LaRh6As4 (space group P-6m2) was studied in r²SCAN, where its plasma frequency equals 2.73 eV, its rms Fermi velocity equals 2.90 ×10⁵ m/s, its resistivity times mean free path equals 21.0 ×10⁻¹⁶ Ω m², its lowest plasma frequency equals 2.59 eV, its highest plasma frequency equals 2.98 eV and its resistivity times mean free path along best axis equals 18.4 ×10⁻¹⁶ Ω m².
Within r²SCAN, cubic ScCoRuSi (space group F-43m, cubic) is found to have a plasma frequency of 1.03 eV, a rms Fermi velocity of 2.95 ×10⁵ m/s and a resistivity times mean free path of 164 ×10⁻¹⁶ Ω m².
orthorhombic YZr2RhPt2Zn3 (space group Amm2, orthorhombic) was studied in r²SCAN, where its plasma frequency equals 3.60 eV, its rms Fermi velocity equals 3.42 ×10⁵ m/s, its resistivity times mean free path equals 13.7 ×10⁻¹⁶ Ω m², its lowest plasma frequency equals 3.13 eV, its highest plasma frequency equals 4.36 eV and its resistivity times mean free path along best axis equals 9.92 ×10⁻¹⁶ Ω m².
Within r²SCAN, Ni9Cu2Ga (space group P4/mmm) is found to have a plasma frequency of 4.99 eV, a rms Fermi velocity of 3.77 ×10⁵ m/s, a resistivity times mean free path of 9.03 ×10⁻¹⁶ Ω m², a lowest plasma frequency of 4.87 eV, a highest plasma frequency of 5.04 eV and a resistivity times mean free path along best axis of 8.70 ×10⁻¹⁶ Ω m².
Within r²SCAN, tetragonal YRh2Au (space group P4/mmm, tetragonal) is found to have a plasma frequency of 4.92 eV, a rms Fermi velocity of 4.58 ×10⁵ m/s, a resistivity times mean free path of 9.97 ×10⁻¹⁶ Ω m², a lowest plasma frequency of 4.66 eV, a highest plasma frequency of 5.04 eV and a resistivity times mean free path along best axis of 9.30 ×10⁻¹⁶ Ω m².
monoclinic Ca3IrGa3 (space group C2/m, monoclinic) was studied in r²SCAN, where its plasma frequency equals 2.79 eV, its rms Fermi velocity equals 3.27 ×10⁵ m/s, its resistivity times mean free path equals 22.2 ×10⁻¹⁶ Ω m², its lowest plasma frequency equals 1.81 eV, its highest plasma frequency equals 3.55 eV and its resistivity times mean free path along best axis equals 14.7 ×10⁻¹⁶ Ω m².
Within r²SCAN, hexagonal HfCoSn (space group P-62m, hexagonal) is found to have a plasma frequency of 2.09 eV, a rms Fermi velocity of 3.59 ×10⁵ m/s, a resistivity times mean free path of 42.9 ×10⁻¹⁶ Ω m², a lowest plasma frequency of 0.83 eV, a highest plasma frequency of 3.42 eV and a resistivity times mean free path along best axis of 16.1 ×10⁻¹⁶ Ω m².
Within r²SCAN, orthorhombic Sc8Fe2Zn (space group Imm2, orthorhombic) is found to have a plasma frequency of 1.33 eV, a rms Fermi velocity of 1.48 ×10⁵ m/s, a resistivity times mean free path of 43.1 ×10⁻¹⁶ Ω m², a lowest plasma frequency of 1.04 eV, a highest plasma frequency of 1.70 eV and a resistivity times mean free path along best axis of 26.5 ×10⁻¹⁶ Ω m².